DFT results

When Mo2O5 (dimolybdenum pentoxide) (space group C2/m) (transition: Néel) is calculated with HSE06 fit to orders, the paramagnetic Curie temperature θp by energy-mapping analysis with HSE06 is -274 K.